{"compound": "Zn₁₅Mg₃Ge₂F₄₀", "space_group": "P1̄", "method": "HSE06 hybrid DFT", "unit cell volume [Å³]": 718.8, "number of formula units Z": 1}
{"compound": "Al₄PAsSb₂", "space_group": "R3m", "method": "SOGGA11", "unit cell volume (hexagonal axes) [Å³]": 606.8, "number of formula units Z": 3}
{"compound": "B₂PAs", "space_group": "P4̄m2", "method": "AM05", "unit cell volume [Å³]": 50.13, "number of atoms in the cell": 4}
{"compound": "Sc₄YN₅", "space_group": "I4/mmm", "method": "DFT (PBEsol)", "unit cell volume (Z = 2) [Å³]": 236.9}
{"compound": "Sc2O3", "space_group": "C2/m", "method": "DFT (PBEsol)", "unit cell volume (20 atoms) [Å³]": 238.5, "volume per atom [Å³]": 11.92}
{"compound": "AlKPH", "space_group": "P6₃mc", "method": "r2SCAN meta-GGA", "unit cell volume (Z = 2) [Å³]": 162.2, "volume per atom [Å³]": 20.28}
{"compound": "ErPS₄", "space_group": "I4₁/amd", "method": "SevenNet-l3i5 (machine-learned potential)", "unit cell volume (Z = 4) [Å³]": 579.5}
{"compound": "ZrSi₅N₈", "space_group": "I4̄", "method": "DFT (PBE)", "unit cell volume (Z = 2) [Å³]": 300.5, "volume per atom [Å³]": 10.73}
{"compound": "CeNaKTeO₆", "space_group": "R3", "method": "r²SCAN+rVV10", "unit cell volume (hexagonal axes, 30 atoms) [Å³]": 460.5, "volume per atom [Å³]": 15.35}
{"compound": "Sr(SCN)2", "space_group": "C2/c", "method": "r2SCAN meta-GGA", "unit cell volume [Å³]": 537.9, "number of atoms in the cell": 28}
{"compound": "Ni", "space_group": "Im3̄m", "method": "DFT-LDA", "unit cell volume (2 atoms) [Å³]": 20.11}
{"compound": "Pt₃PdTi₄Ge₄", "space_group": "P4̄3m", "method": "r2SCAN meta-GGA", "unit cell volume [Å³]": 209.6, "number of atoms in the cell": 12}
{"compound": "SnZrBa₂O₆", "space_group": "P4/mmm", "method": "MACE-MPA-0+D3(BJ) (machine-learned potential)", "unit cell volume [Å³]": 147.8, "number of formula units Z": 1}
{"compound": "Hf7C6O2", "space_group": "P-3m1", "method": "r2SCAN meta-GGA", "unit cell volume [Å³]": 193.9, "number of atoms in the cell": 15}
{"compound": "SnCuO₂", "space_group": "C2/m", "method": "rVV10", "unit cell volume [Å³]": 281.7, "number of formula units Z": 4}
{"compound": "ScYLa₂O₆", "space_group": "P3m1", "method": "SCAN", "unit cell volume (Z = 1) [Å³]": 143.4}